Simulation summary

| compound | symmetry | system | functional | donor ionization energy (+1/0) [eV] |
|---|---|---|---|---|
| rock-salt SrO | Fm-3m | interstitial Li | r2SCAN with HSE06 band edges | 0.02 |